Simulation summary

CGe<sub>5</sub> (P2<sub>1</sub>), +4.5% uniaxial strain along [010], other dimensions held; PET-MAD-S 1.6 (machine-learned potential); lowest optical phonon at the zone centre (negative if imaginary): 52.24 cm⁻¹
L-FMg<sub>2</sub>N, at 20 GPa; PBEsol; lowest optical phonon at the zone centre (negative if imaginary): 128.7 cm⁻¹; mean lattice thermal conductivity at 300 K: 25.22 W/(m K); lattice thermal conductivity across the c axis at 300 K: 29.98 W/(m K); lattice thermal conductivity along the c axis at 300 K: 15.70 W/(m K); mean lattice thermal conductivity at 300 K with a single isotope of each element: 26.18 W/(m K)
O<sub>8</sub>PbSnSr<sub>4</sub> (C2/m), on the lattice of Sr4TiSnO8; r2SCAN; lowest optical phonon at the zone centre (negative if imaginary): -92.83 cm⁻¹; mean electronic relative permittivity: 3.844; long-wavelength refractive index (mean over directions): 1.961
ordered ZrTaSi<sub>0.5</sub>Ge<sub>0.5</sub> (Imma); r2SCAN; lowest optical phonon at the zone centre (negative if imaginary): 63.09 cm⁻¹
In<sub>2</sub>Ir<sub>2</sub>MgY (P-3m1); HSE12s; lowest optical phonon at the zone centre (negative if imaginary): 50.29 cm⁻¹
Pd<sub>2</sub>Ta (Immm); r2SCAN; lowest optical phonon at the zone centre (negative if imaginary): 119.0 cm⁻¹
orthorhombic CuO<sub>2</sub>Sr, -3% biaxial strain in the (010) plane; PBEsol; lowest optical phonon at the zone centre (negative if imaginary): 79.11 cm⁻¹
Ag<sub>3</sub>Au<sub>2</sub> (Immm); r2SCAN; lowest optical phonon at the zone centre (negative if imaginary): 47.15 cm⁻¹